Formula	Space group	Case	Method	VBM depth below vacuum [eV]
(0001) ScInS2 surface	P6_3/mmc, no. 194	-	r²SCAN	4.7
(130) BaYCuTe3 surface	Cmcm, no. 63	Cu-terminated, with Ba beneath, from the bulk band edges	HSE06	4.3